Computed values

When Be3WN4 [No. 121] is calculated with r²SCAN, the E_form is -0.96 eV atom⁻¹.
When RbSnF3 [R3m] is calculated with r²SCAN+rVV10, the E_form is -2.65 eV atom⁻¹.
When NaLiGa2S4 [I-4] is calculated with r²SCAN+rVV10, the E_form is -1.14 eV atom⁻¹.
We ran r²SCAN on NiPtP4 [No. 14] and found that its E_form is -0.59 eV atom⁻¹.
When Ni4GaSi [Pmn21] is calculated with r²SCAN, the E_form is -0.43 eV atom⁻¹.
We ran r²SCAN on CsTlAl2O4 [No. 5] and found that its E_form is -2.55 eV atom⁻¹.
We ran MACE-MPA-0 (machine-learned potential) on ordered Sr0.75Ca0.25Mg2 [No. 156] and found that its E_form is -0.10 eV atom⁻¹.
When Cs2KAsCl6 [Fm-3m] is calculated with r²SCAN+rVV10, the E_form is -1.78 eV atom⁻¹.
We ran PET-OMat-S (machine-learned potential) on ZrMoC [No. 109] and found that its E_form is -0.31 eV atom⁻¹.
When Ca5La4Pd6 [No. 146] is calculated with r²SCAN, the E_form is -0.66 eV atom⁻¹.
When Ru2Si [No. 62] is calculated with r²SCAN, the E_form is -0.40 eV atom⁻¹.
When Hf4FeP [P4/mcc] is calculated with r²SCAN, the E_form is -0.52 eV atom⁻¹.
When Pb3Zr2N2S2 [P3m1] is calculated with r²SCAN+rVV10, the E_form is -1.09 eV atom⁻¹.
We ran r²SCAN on LiZr2N3 [No. 71] and found that its E_form is -1.71 eV atom⁻¹.
We ran optB86b-vdW on ordered GeBr0.5Cl1.5 [No. 7] and found that its E_form is -0.84 eV atom⁻¹.
We ran r²SCAN+rVV10 on Cs3Pt2Ge2Br [No. 59] and found that its E_form is -0.81 eV atom⁻¹.